Simulation summary

Co<sub>3</sub>MnPd<sub>2</sub> (C2/m, #12); DFT (PBEsol); transverse sound velocity v<sub>t</sub> of the polycrystalline aggregate 2.729 km/s; elastic Debye temperature θ<sub>D</sub> 394.1 K
Bi<sub>12</sub>LaRh<sub>4</sub> (Im-3, #204); r2SCAN+rVV10; average Bader volume of La 25.6 Å^3; average Bader volume of Rh 20.3 Å^3; average Bader volume of Bi 29.6 Å^3